[r2SCAN] V₂CuSn in No. 123: field gradient Vzz (V) = -1.42 ×10²¹ V/m², field gradient's asymmetry (V) = 0.94, quadrupole coupling size (V) = 1.79 MHz, highest NQR line (V) = 0.346 MHz, field gradient Vzz (Cu) = -4.98 ×10²¹ V/m², field gradient's asymmetry (Cu) = 0.00
[r2SCAN] AcGeRuO₆ in No. 163: field gradient Vzz (Ru) = 2.55 ×10²¹ V/m², field gradient's asymmetry (Ru) = 0.14, quadrupole coupling size (Ru) = 28.4 MHz, highest NQR line (Ru) = 8.49 MHz, field gradient Vzz (O) = 5.63 ×10²¹ V/m², field gradient's asymmetry (O) = 0.91
[r²SCAN+U+rVV10] CuCoCl3 in C2/m: field gradient Vzz (Cu) = 4.45 ×10²¹ V/m², field gradient's asymmetry (Cu) = 0.76, quadrupole coupling size (Cu) = 23.6 MHz, highest NQR line (Cu) = 12.9 MHz, field gradient Vzz (Co) = 0.42 ×10²¹ V/m², field gradient's asymmetry (Co) = 0.10
[r2SCAN] HfNb₂Zn in No. 123: field gradient Vzz (Hf) = -9.78 ×10²¹ V/m², field gradient's asymmetry (Hf) = 0.00, quadrupole coupling size (Hf) = 797 MHz, highest NQR line (Hf) = 171 MHz, field gradient Vzz (Nb) = -1.39 ×10²¹ V/m², field gradient's asymmetry (Nb) = 0.28